{"compound": "Ba3GeO5", "space_group": "P-43m", "method": "evGW0@r2SCAN", "theoretical min. direct gap [eV]": 4.100}
{"compound": "CuGeAsS", "space_group": "R3m", "system": "germanium-site gallium, 1 in 13", "method": "r2SCAN-L", "remark": "doubtful: it includes the strain energy of another functional's geometry", "substitution energy E_sub [eV]": -0.9}
{"compound": "cubic Lu₂Ti₂O₇(110) with a tetragonal InGaP₂(100) [zincblende (110)] overlayer", "method": "r2SCAN+rVV10 with HSE06 band edges", "band offset VBM(InGaP₂) − VBM(Lu₂Ti₂O₇) [eV]": 1.71, "band offset CBM(InGaP₂) − CBM(Lu₂Ti₂O₇) [eV]": -0.786}
{"compound": "Ba₂AgAu₂ intermetallic", "space_group": "C2/m", "method": "DFT-r2SCAN", "theoretical electronic band gap [eV]": 0.0}
{"compound": "LaGaTe₃ (lanthanum gallium telluride)", "space_group": "P-1", "method": "r2SCAN+rVV10", "crystal density [g cm⁻³]": 6.21, "cohesion energy [eV atom⁻¹]": 4.03, "density of states at the Fermi energy [per eV per atom]": 0.049, "measured": "LaGaTe3 (hexagonal): density = 6.41 g/cm³ (X-ray density)"}
{"compound": "ErCoGe (erbium cobalt germanide)", "space_group": "Pnma", "method": "DFT-r2SCAN", "ΔEf [eV atom⁻¹]": -0.7}
{"compound": "Bi₃SeS₃", "space_group": "P2₁/m", "method": "r2SCAN+rVV10", "width of the transparency window above the lowest plasmon [eV]": 0.00, "energy width of the hyperbolic regime [eV]": 0.85, "CIELAB chroma C*ab": 4, "lightness index L*": 76, "a* (redness/greenness)": -4, "b*": -1}
{"compound": "Li₃Cr₂O₅ (lithium chromium oxide)", "space_group": "P-1", "method": "r2SCAN+U", "mean-field ordering temperature [K]": 157, "Weiss temperature θW [K]": 17, "magnon bandwidth [meV]": 67, "maximum magnon velocity [km/s]": 4.4, "min. magnon speed [km/s]": 0.41}
{"compound": "Sn₃SiGe₄", "space_group": "Amm2", "system": "-0.5% biaxial strain in the (100) plane", "method": "DFT-PBEsol", "remark": "without LO-TO splitting", "highest optical phonon frequency at Γ [1/cm]": 333}
{"compound": "alpha-NaFeO2-type SrHfN2", "space_group": "R-3m", "system": "Eu on Sr's site", "method": "r2SCAN with HSE06 band edges", "full width at half maximum of the emission band at 300 K for hole capture at charge 0 [eV]": 0.32}
{"compound": "Cd₂Sn₂Sb₃P", "space_group": "C2", "system": "p-type carriers", "method": "HSE06 + spin-orbit coupling", "maximum power factor per unit relaxation time (PF/τ) for Seebeck magnitudes ≥ 100 μV/K at 300 K [×10¹⁰ W/(m K² s)]": 4.4, "maximum power factor per unit relaxation time (PF/τ) for Seebeck magnitudes ≥ 100 μV/K at 600 K [×10¹⁰ W/(m K² s)]": 15, "maximum power factor per unit relaxation time (PF/τ) for Seebeck magnitudes ≥ 100 μV/K at 900 K [×10¹⁰ W/(m K² s)]": 30}
{"compound": "Ca₃SO₆", "space_group": "R-3", "system": "on the lattice of Ca3SeO6", "method": "DFT-r2SCAN", "bulk modulus B [GPa]": 90}
{"compound": "lizardite-1T (Mg₃Si₂O₅(OH)₄)", "system": "electrons as charge carriers", "method": "HSE06 + spin-orbit coupling", "600 K Seebeck coefficient when doped to 1e+18 carriers per cubic centimeter [uV/K]": -496, "600 K Seebeck coefficient when doped to 1e+19 carriers per cubic centimeter [uV/K]": -300, "600 K Seebeck coefficient when doped to 1e+20 carriers per cubic centimeter [uV/K]": -126}
{"compound": "La₂TaON₃", "space_group": "Immm", "method": "DFT-r2SCAN", "E(VB) − E(VB−1) [eV]": 0.01}
{"compound": "Hf3In", "space_group": "Pm-3m", "method": "PBEsol + spin-orbit coupling", "plasma frequency [eV]": 3.6, "rms Fermi velocity [×10⁶ m/s]": 0.39, "density of states at the Fermi level for both spins [per eV per atom]": 0.70, "electron-phonon coupling parameter λep": 0.35, "electron-phonon coupling parameter for transport": 0.35, "phonon energy ħω where cumulative λtr(ω) reaches λtr/2 [meV]": 13}
{"compound": "Y4CuIn", "space_group": "P21/m", "method": "DFT-r2SCAN", "imaginary part of the interband dielectric function at 0.5 eV": 55, "imaginary part of the interband dielectric function at 0.75 eV": 40, "imaginary part of the interband dielectric function at 1 eV": 36, "imaginary part of the interband dielectric function at 1.25 eV": 27, "imaginary part of the interband dielectric function at 1.5 eV": 24, "imaginary part of the interband dielectric function at 2 eV": 17}